DFT (r2SCAN) predicts that Zr8Fe2Zn intermetallic (C2/m) has a log moment slope with log volume of 4.06 and a hydrostatic bulk modulus of 90.8 GPa.